Calculated properties

We ran r²SCAN on HfSrSi2O7 (C2, #5) and found that its αe is 2.70, its stabilisation energy of the electron polaron is 168 meV, its electron polaron mass is 0.91 m_0, its hole polaron coupling constant (Froehlich alpha) is 6.75 and its average ħω_LO is 60 meV.
We ran r2SCAN+rVV10 shifted to the HSE06 gap on AgB2PO6 (C2/c, #15) and found that its n(0) is 1.70, its ε∞ is 2.90, its real refractive index (589 nm) is 1.72, its zero-frequency electronic birefringence Δn(0) is 0.049, its refractive-index anisotropy at 589 nm is 0.053 and its Abbe coefficient is 51.
When mixed-valence perovskite AuCsBr3 is calculated with HSE06 with spin–orbit coupling, the intrinsic a-axis conductivity per unit relaxation time (σa/τ) at T = 600 K is 0.025 ×10¹⁸ per Ω m s, the intrinsic a-axis conductivity per unit relaxation time (σa/τ) at T = 900 K is 0.42 ×10¹⁸ per Ω m s, the relaxation-time-normalized electrical conductivity of the undoped crystal parallel to the c axis at 600 K is 0.0017 ×10¹⁸ per Ω m s and the relaxation-time-normalized electrical conductivity of the undoped crystal parallel to the c axis at 900 K is 0.027 ×10¹⁸ per Ω m s.
When Ti6VBi (Amm2) is calculated with r²SCAN, the net spin moment is 0.00 μB per atom.
When V4O5F7 (P1, #1) is calculated with r2SCAN+U, the ΔE_hull is 10 meV/atom and the D_calc is 3.51 g/cm^3.
When PtLaCa2O6 (P21/c, #14) is calculated with r²SCAN, the per-atom electron population of the occupied O(2p) states is 5.0 and the barycentre of the filled part of the O 2p band referenced to the Fermi energy is -2.54 eV.
We ran r2SCAN+rVV10 on Cu2YKSb2 (P-3m1, #164) and found that its main component Vzz of the EFG tensor at Cu is 5.92 ×10²¹ V/m², its asymmetry parameter of the electric field gradient at Cu is 0.00, its modulus of the copper nuclear quadrupole coupling e²Qq/h is 31.5 MHz, its maximum copper nuclear quadrupole resonance (NQR) frequency is 15.7 MHz, its main component Vzz of the EFG tensor at Sb is -8.14 ×10²¹ V/m² and its asymmetry parameter of the electric field gradient at Sb is 0.00.
When CeRb6Cl8 (Fm-3m, #225) is calculated with HSE, the max. abs. magnetic moment per Ce atom (within atomic spheres) is 1.35 μB.
We ran r²SCAN on the (102) surface of TaVNi (Amm2) (no spin) and found that its E_surf is 2.95 J m⁻².
We ran r²SCAN on CdAl4As4Se (R3m) (at 300 K) and found that its median free path of the heat carriers is 80 nm, its median speed of heat-carrying phonons is 2.4 km/s and its τ_median of heat-conducting phonons is 36 ps.
We ran r2SCAN+rVV10 on C16H19N2Sb (P-1, #2) and found that its ΔE_hull is 140 meV/atom, its energy of cohesion is 4.79 eV/atom, its D_calc is 1.73 g/cm^3 and its spin-orbit-corrected formation energy per atom is -0.046 eV/atom.
We ran r²SCAN on Zn6AuNi5 (Cmmm, #65) and found that its modulus of elasticity in shear is 64.8 GPa, its tensile modulus is 172 GPa, its Poisson's ratio is 0.32, its D_calc is 9.97 g/cm^3, its bulk modulus under hydrostatic loading is 163 GPa and its elastic anisotropy index Aᵁ is 1.2.